First-principles data

Rb$_{2}$CrCl$_{4}$ (I4/mmm) by OFR2 → total spin moment 4.00 μB/formula unit